AgBr(100) covered by MoB$_{2}$(10$\bar{1}$4)
functional: r²SCAN+rVV10
remark: this method failed a lab check: work of separation
work of separation: 1.22 J/m²

InGaZnO$_{4}$(11$\bar{2}$0) covered by NbAu$_{2}$(10$\bar{1}$0)
functional: r²SCAN+rVV10
remark: this method failed a lab check: work of separation
work of separation: 2.98 J/m²

SrF$_{2}$(111) covered by FeCo(110), lattice match 2
functional: r²SCAN+rVV10
remark: this method failed a lab check: work of separation
work of separation: 0.555 J/m²

Ag(111)/PtCoO$_{2}$(01$\bar{1}$2) (delafossite structure)
functional: r²SCAN+rVV10
work of separation: 1.67 J/m²
work of adhesion (at most twice the metal's surface energy): 1.67 J/m²
contact angle: 70 degrees
spacing: 2.03 Å

Pd$_{4}$Se(001) covered by Ni(100), lattice match 2
functional: r²SCAN+rVV10
work of separation: 3.92 J/m²
shortest distance across: 2.48 Å
contact potential: 0.419 eV

Si(110) covered by RbI(100), lattice match 4
functional: r²SCAN+rVV10
work of separation: 0.328 J/m²
shortest distance across: 2.66 Å
interface dipole: -1.67 eV

InS(101) covered by InN(10$\bar{1}$0)
functional: r²SCAN+rVV10
work of separation: 1.38 J/m²
shortest distance across: 2.18 Å
interface dipole: -0.995 eV

NbBO$_{4}$(110) covered by CoSn(0001)
functional: r²SCAN+rVV10
remark: this method failed a lab check: work of separation
work of separation: 1.75 J/m²

Ta$_{2}$AlC(0001) covered by Ta$_{3}$AlC$_{2}$(0001)
functional: r²SCAN+rVV10
work of separation: 6.99 J/m²
shortest distance across: 2.99 Å
contact potential: -0.07 eV

HfS$_{2}$(0001) covered by LiRhO$_{2}$(0001)
functional: r²SCAN+rVV10
work of separation: 0.537 J/m²
shortest distance across: 2.72 Å
interface dipole: -2.34 eV

Fm-3m Cu(110) on I4/mcm Mo5Ge3(110)
functional: r²SCAN+rVV10
work of separation: 3.75 J/m²
shortest distance across: 2.35 Å
contact potential: 0.00860 eV

Ni$_{3}$Sn$_{4}$(001) covered by Na(100)
functional: r²SCAN+rVV10
work of separation: 1.02 J/m²
shortest distance across: 2.87 Å
contact potential: -1.73 eV

Ti$_{2}$AlC(0001) covered by HoHg(111)
functional: r²SCAN+rVV10
work of separation: 2.95 J/m²
shortest distance across: 2.85 Å
contact potential: -1.02 eV

Ir(001)/Al$_{2}$O$_{3}$(0001) (corundum structure)
functional: r²SCAN+rVV10
remark: this method failed a lab check: a work of adhesion's change between two substrates
work of separation: 1.46 J/m²
work of adhesion (at most twice the metal's surface energy): 1.46 J/m²
contact angle: 126 degrees

NaF(100) covered by Cr(100)
functional: r²SCAN+rVV10
remark: this method failed a lab check: work of separation
work of separation: 0.364 J/m²

FeSn$_{2}$(110) covered by Cu$_{3}$Sn(100)
functional: r²SCAN+rVV10
work of separation: 1.60 J/m²
shortest distance across: 2.61 Å
contact potential: 0.23 eV

BaPd(010) covered by Ta$_{2}$N(0001)
functional: r²SCAN+rVV10
work of separation: 2.07 J/m²
shortest distance across: 2.53 Å
contact potential: 2.75 eV

GaP(100) covered by SmSF(001)
functional: r²SCAN+rVV10
work of separation: 1.02 J/m²
shortest distance across: 2.57 Å
interface dipole: -0.03 eV

Co(0001)/Al$_{2}$SiO$_{5}$(001) (andalusite structure)
functional: r²SCAN+rVV10
remark: this method failed a lab check: a work of adhesion's change between two substrates
work of separation: 0.97 J/m²
work of adhesion (at most twice the metal's surface energy): 0.97 J/m²
contact angle: 128 degrees

SmSF(001) covered by Co$_{2}$FeAl(100)
functional: r²SCAN+rVV10
remark: this method failed a lab check: work of separation
work of separation: 2.53 J/m²

LuVO$_{4}$(110) covered by SrTe(100)
functional: r²SCAN+rVV10
work of separation: 0.46 J/m²
shortest distance across: 2.53 Å
interface dipole: -0.32 eV

Rb$_{2}$SnCl$_{6}$(111) covered by V(111)
functional: r²SCAN+rVV10
remark: this method failed a lab check: work of separation
work of separation: 2.03 J/m²

P63/mcm Y5Ge3(10-10) on P63/mmc MoTe2(0001)
functional: r²SCAN+rVV10
remark: this method failed a lab check: work of separation
work of separation: 1.23 J/m²

YGa$_{2}$(0001) covered by SrAg$_{5}$(10$\bar{1}$0)
functional: r²SCAN+rVV10
work of separation: 2.18 J/m²
shortest distance across: 2.76 Å
contact potential: 0.58 eV

hexagonal CdS(10$\bar{1}$0) covered by Ag$_{3}$PSe$_{4}$(010)
functional: r²SCAN+rVV10
work of separation: 0.69 J/m²
shortest distance across: 2.49 Å
interface dipole: -0.44 eV

Ag(111) covered by HfW$_{2}$(110)
functional: r²SCAN+rVV10
work of separation: 3.06 J/m²
shortest distance across: 2.79 Å
contact potential: -0.283 eV

PbF$_{2}$(111) covered by LuNbO$_{4}$(010)
functional: r²SCAN+rVV10
work of separation: 0.964 J/m²
shortest distance across: 2.17 Å
interface dipole: 1.43 eV

Ir(111)/Li$_{2}$O(111) (antifluorite structure)
functional: r²SCAN+rVV10
remark: this method failed a lab check: a work of adhesion's change between two substrates
work of separation: 0.810 J/m²
work of adhesion (at most twice the metal's surface energy): 0.809 J/m²
contact angle: 136 degrees

Pt$_{2}$Si(112) covered by BaAg$_{2}$(011)
functional: r²SCAN+rVV10
work of separation: 2.02 J/m²
shortest distance across: 2.52 Å
contact potential: -3.03 eV

P4/mmm MnIr(110) on C2/m TaSb2(20-1)
functional: r²SCAN+rVV10
work of separation: 3.00 J/m²
shortest distance across: 2.53 Å
contact potential: 0.03 eV

BaSe$_{3}$(100) covered by CuTe(001)
functional: r²SCAN+rVV10
remark: this method failed a lab check: work of separation
work of separation: 0.22 J/m²

InGaP$_{2}$(100) [zincblende (110)] covered by YPd$_{3}$(110)
functional: r²SCAN+rVV10
remark: this method failed a lab check: work of separation
work of separation: 2.55 J/m²